When the 237Np Mössbauer spectrum of NpLiK2S4 (P2/m) is calculated with DFT (r2SCAN), the isomer shift against NpAl2 (Np) is -18 mm/s.